* RuCo4Si10 (C2/m): r²SCAN cell volume (Z = 2) 386.7 Å³